Q: What does r²SCAN+rVV10 give for CrAsSe4 (space group C2/m, no. 12)?
A: The energy above hull (E_hull) is 56 meV per atom, the cohesive energy is 3.29 eV atom⁻¹, the total density of states (TDOS) at E_F is 0.48 per eV per atom, the bare electronic specific heat coefficient γ is 6.84 mJ/(mol K²) and the mass per unit volume is 5.60 g cm⁻³.

Q: What does r2SCAN meta-GGA give for ScZrMo4 (space group F-43m)?
A: The energy above hull (E_hull) is 4 meV per atom, the cohesive energy is 5.44 eV atom⁻¹, the total density of states (TDOS) at E_F is 0.73 per eV per atom, the bare electronic specific heat coefficient γ is 10.32 mJ/(mol K²) and the mass per unit volume is 7.93 g cm⁻³.

Q: What does PBEsol+DMFT give for HfNb11 (space group Cmmm)?
A: The Sommerfeld coefficient is 47.94 mJ/(mol K²).

Q: What does r²SCAN+rVV10 give for BiSnLa (space group Cmcm, no. 63)?
A: The energy above hull (E_hull) is 5 meV per atom, the cohesive energy is 4.28 eV atom⁻¹, the total density of states (TDOS) at E_F is 0.34 per eV per atom, the bare electronic specific heat coefficient γ is 2.40 mJ/(mol K²), the mass per unit volume is 8.31 g cm⁻³ and the E_form (SOC) is -0.867 eV atom⁻¹.

Q: What does r2SCAN meta-GGA give for AlCa (space group Cmcm, no. 63)?
A: The energy above hull (E_hull) is 25 meV per atom, the cohesive energy is 3.10 eV atom⁻¹, the total density of states (TDOS) at E_F is 0.61 per eV per atom, the bare electronic specific heat coefficient γ is 2.86 mJ/(mol K²) and the mass per unit volume is 2.16 g cm⁻³.

Q: What does PBEsol+DMFT give for NiAg2CuO4 (space group P2/m) (+1% biaxial strain in the (001) plane)?
A: The Sommerfeld coefficient is 16.088 mJ/(mol K²).

Q: What does PBEsol+DMFT give for Ti3S5Te (space group P31m, no. 157)?
A: The Sommerfeld coefficient is 3.006 mJ/(mol K²).

Task: estimate the PBEsol+DMFT result for Ni7Ag (space group Fm-3m).
Answer: Sommerfeld coefficient 173.12 mJ/(mol K²)

Q: What does r2SCAN meta-GGA give for Cu2Pd2As (space group C2/c, no. 15)?
A: The energy above hull (E_hull) is 50 meV per atom, the cohesive energy is 3.95 eV atom⁻¹, the total density of states (TDOS) at E_F is 0.34 per eV per atom, the bare electronic specific heat coefficient γ is 3.95 mJ/(mol K²) and the mass per unit volume is 9.93 g cm⁻³.

Task: estimate the r²SCAN+rVV10 result for AlHfOxNy glass (Al:Hf = 69:31, O:N = 80:20) (remark: a learned potential made the glass).
Answer: phonon contribution to the entropy at 300 K 1.86 k_B per atom and ZPE 83.3 meV per atom

Q: What does r2SCAN meta-GGA give for ScCo (space group Cmcm)?
A: The energy above hull (E_hull) is 156 meV per atom, the cohesive energy is 4.52 eV atom⁻¹, the total density of states (TDOS) at E_F is 0.28 per eV per atom, the bare electronic specific heat coefficient γ is 1.30 mJ/(mol K²) and the mass per unit volume is 5.05 g cm⁻³.
In the lab, ScCo (CsCl type, Pm-3m) shows a Sommerfeld coefficient of 2.96 mJ/(mol K²).

Task: estimate the r2SCAN meta-GGA result for GaScSi (space group Cmcm, no. 63).
Answer: energy above hull (E_hull) 91 meV per atom, cohesive energy 4.37 eV atom⁻¹, total density of states (TDOS) at E_F 0.49 per eV per atom, bare electronic specific heat coefficient γ 3.48 mJ/(mol K²) and mass per unit volume 4.52 g cm⁻³

Task: estimate the r2SCAN meta-GGA result for K2IrF6 (potassium hexafluoroiridate(IV)) (space group P-3m1, no. 164).
Answer: isochoric molar heat capacity at 50 K 63.0 J/(mol K), isochoric molar heat capacity at 100 K 120.6 J/(mol K), isochoric molar heat capacity at 200 K 173.7 J/(mol K), isochoric molar heat capacity at 298 K 196.2 J/(mol K), isochoric molar heat capacity at 600 K 216.0 J/(mol K) and isochoric molar heat capacity at 1000 K 221.4 J/(mol K)

Q: What does r2SCAN meta-GGA give for CsCl-type ruthenium monosilicide (RuSi) (space group Pm-3m, no. 221)?
A: The energy above hull (E_hull) is 10 meV per atom, the cohesive energy is 6.13 eV atom⁻¹, the total density of states (TDOS) at E_F is 0.12 per eV per atom, the bare electronic specific heat coefficient γ is 0.56 mJ/(mol K²) and the mass per unit volume is 8.67 g cm⁻³.
In experiments on RuSi (Pm-3m), the density is 8.5 g/cm³ (β, B2).

Q: What does r2SCAN meta-GGA give for HfBa2O2S2 (space group I4/mmm, no. 139)?
A: The entropy of lattice vibrations at 50 K is 23.1 J/(mol K), the entropy of lattice vibrations at 100 K is 70.0 J/(mol K), the entropy of lattice vibrations at 200 K is 152.6 J/(mol K), the entropy of lattice vibrations at 298 K is 212.8 J/(mol K), the entropy of lattice vibrations at 600 K is 327.6 J/(mol K) and the entropy of lattice vibrations at 1000 K is 415.8 J/(mol K).

Q: What does PBEsol+DMFT give for Ni3CuSr2P4 (space group P-4m2, no. 115)?
A: The Sommerfeld coefficient is 15.24 mJ/(mol K²).